With r²SCAN, we obtain for Ta₃V₂W₃ (No. 71) a V-site μ_spin magnitude (incl. SOC) of 0.45 Bohr magnetons.